When VFeRh$_{14}$ in P4/mmm is calculated with DFT-r2SCAN, the unit cell volume is 217.4 Å³, the number of atoms in the cell is 16 and the volume per atom is 13.59 Å³.

When Pd$_8$Pb$_3$Si in P$\bar{6}$m2 is calculated with DFT-r2SCAN, the unit cell volume (12 atoms) is 207.9 Å³.

We ran DFT-r2SCAN on Y$_2$Ti$_3$O$_9$ in Cc and found that its unit cell volume (56 atoms) is 671.4 Å³.

When La2Pd2GaAs in P-6m2 is calculated with PET-OMAD-S (machine-learned potential), the unit cell volume (Z = 1) is 132.5 Å³ and the volume per atom is 22.08 Å³.

When Zr$_2$TiC$_3$ in C2/m is calculated with DFT-r2SCAN, the unit cell volume (Z = 4) is 291.1 Å³.

When V$_2$AlO$_4$ in I4$_1$/amd is calculated with DFT-PBE, the unit cell volume is 284.5 Å³, the number of atoms in the cell is 28 and the volume per atom is 10.16 Å³.

When Rb$_2$CaHf$_{11}$N$_{16}$ in C2/m is calculated with DFT-r2SCAN, the unit cell volume (60 atoms) is 903.0 Å³.

We ran r2SCAN+D3(BJ) on Au2Bi2ZrO4Se2 in I4/mmm and found that its unit cell volume is 361.9 Å³ and its number of atoms in the cell is 22.

We ran r2SCAN+rVV10 on PtRhTe$_2$I$_2$ in C2/m and found that its unit cell volume (24 atoms) is 692.2 Å³.

When CaHfIrZn in F-43m is calculated with DFT-PBEsol, the unit cell volume (16 atoms) is 292.9 Å³.

When RuPd$_4$IrSi$_3$ in Amm2 is calculated with HISS, the unit cell volume is 249.0 Å³ and the number of formula units Z is 2.

When NaAgF$_2$ in P4/mmm is calculated with DFT-PBEsol, the unit cell volume is 55.58 Å³, the number of atoms in the cell is 4 and the volume per atom is 13.89 Å³.

When La4Ag2In5 in P2/m is calculated with DFT-r2SCAN, the unit cell volume is 308.0 Å³ and the number of formula units Z is 1.

When BaCa2Zn2In2 in R-3m is calculated with DFT-r2SCAN, the unit cell volume (hexagonal axes, 21 atoms) is 626.2 Å³.

When Hg$_2$As$_3$Br in C2/c is calculated with DFT (LDA), the unit cell volume is 564.0 Å³, the number of atoms in the cell is 24 and the volume per atom is 23.50 Å³.

We ran PET-MAD-S 1.6 (machine-learned potential) on Al$_3$BN$_2$P$_2$ in P3m1 and found that its unit cell volume is 104.5 Å³ and its number of atoms in the cell is 8.